Computed values

r²SCAN run on CaZr4N6 (space group No. 63) finished: average electron effective mass = 0.87 mₑ
PBEsol run on Cu2Ga2SeS3 (space group No. 5) finished: average electron effective mass = 0.10 mₑ
r²SCAN run on protactinium pentoxide (space group No. 15) finished: average electron effective mass = 3.00 mₑ
r²SCAN run on tetragonal yttrium oxyfluoride finished: average electron effective mass = 0.57 mₑ
r²SCAN+U+rVV10 run on K2TlCrBr6 (space group P21/c) finished: average electron effective mass = 19.00 mₑ
r²SCAN run on TlPuSbO6 (space group No. 8) finished: average electron effective mass = 11.00 mₑ
r²SCAN+rVV10 run on C8H6Cl3NO (space group No. 7) finished: average electron effective mass = 4.10 mₑ
r²SCAN+U run on CoP4O12 (space group P21) finished: average electron effective mass = 28.00 mₑ
r²SCAN+D4 run on Ba3ZnO4 (space group R-3c) finished: average electron effective mass = 0.94 mₑ
r²SCAN run on CsSiF5 (space group Imm2) finished: average electron effective mass = 0.61 mₑ
r²SCAN run on Rb3PuV2O8 (space group No. 164) finished: average electron effective mass = 3.80 mₑ
r²SCAN+rVV10 run on Na2SrCdAs2 (space group No. 26) finished: average electron effective mass = 0.10 mₑ
r²SCAN+rVV10 run on K2Np2VS6 (space group No. 12) finished: average electron effective mass = 11.00 mₑ
r²SCAN+rVV10 run on HgHfS2 (space group No. 160) finished: average electron effective mass = 0.40 mₑ
r²SCAN+D3(BJ) run on SrB2HfO6 (space group R-3c) (remark: doubtful) finished: average electron effective mass = 0.91 mₑ
r²SCAN+U run on Sr2MnTiO6 (space group P4/mmm) finished: average electron effective mass = 0.53 mₑ
PBEsol run on Na2LaBiTe4 (space group No. 10) finished: average electron effective mass = 0.23 mₑ
r²SCAN+rVV10 run on C16H11NO (space group No. 2) finished: average electron effective mass = 2.10 mₑ
r²SCAN run on Ba2ReH7 (space group No. 42) finished: average electron effective mass = 0.94 mₑ
r²SCAN run on Pb2Cd2S3Te (space group No. 38) finished: average electron effective mass = 0.40 mₑ
TASK run on Na5AuO2Te (space group No. 123) finished: average electron effective mass = 0.81 mₑ
r²SCAN+U+rVV10 run on K3Mn2Br3Cl4 (space group No. 71) finished: average electron effective mass = 0.85 mₑ
PBEsol run on K2SrOsO6 (space group No. 225) finished: average electron effective mass = 0.79 mₑ
r²SCAN-L run on Ca3At2I4 (space group No. 2) (remark: doubtful) finished: average electron effective mass = 0.83 mₑ
r²SCAN run on AgGaI4 (space group No. 82) (remark: doubtful) finished: average electron effective mass = 0.58 mₑ
r²SCAN+rVV10 run on cyclotriborazane (B3N3H12) finished: average electron effective mass = 1.50 mₑ
r²SCAN+rVV10 run on K3Na3CuBr8 (space group No. 12) finished: average electron effective mass = 7.40 mₑ
r²SCAN+rVV10 run on C10H22O2 (space group No. 14) finished: average electron effective mass = 3.40 mₑ
r²SCAN+rVV10 run on MgGa2Se4 (space group R-3m) finished: average electron effective mass = 0.15 mₑ
r²SCAN+rVV10 run on NSe2 (space group No. 1) finished: average electron effective mass = 0.71 mₑ
r²SCAN run on KTeOF3 (space group No. 86) finished: average electron effective mass = 1.30 mₑ
r²SCAN run on LaMoN3 (space group No. 11), +2% biaxial (001) strain at constant perpendicular cell length finished: average electron effective mass = 1.10 mₑ